Computed values

Within r2SCAN+rVV10, Cs₂KTe₃ (Cmcm, no. 63) is found to have an interband ε2 at 3 eV of 5.4 and an interband ε2 at 5 eV of 5.9.
Within r²SCAN, Sc₂Zr₂Zn (I4/mmm, no. 139) is found to have an interband ε2 at 0.5 eV of 104, an interband ε2 at 0.75 eV of 62, an interband ε2 at 1 eV of 43, an interband ε2 at 1.25 eV of 30, an interband ε2 at 1.5 eV of 22 and an interband ε2 at 2 eV of 14.
Within r²SCAN, YPt₂In₇ (I4/mmm, no. 139) is found to have an interband ε2 at 3 eV of 14 and an interband ε2 at 5 eV of 6.7.
AgICl (C2/m, no. 12) was studied in r2SCAN+rVV10, where its interband ε2 at 3 eV equals 0.54 and its interband ε2 at 5 eV equals 1.6.